Simulation summary

Within DFT-r2SCAN, rhombohedral AlInN2 (R-3m, No. 166) is found to have a lowest optical-branch frequency at the BZ center (negative for an imaginary mode) of 190.2 1/cm, a mean phonon thermal conductivity κ_ph at a temperature of 300 K of 13.60 W/(m·K), a κ_L perpendicular to c at 300 K of 13.11 W/(m·K), a lattice thermal conductivity parallel to c (300 K) of 14.60 W/(m·K) and a mean κ_lat of the monoisotopic crystal at T = 300 K of 13.62 W/(m·K).
monoclinic H2K2Se (C2/c, No. 15) was studied in DFT (LDA), where its lowest optical-branch frequency at the BZ center (negative for an imaginary mode) equals -101.4 1/cm.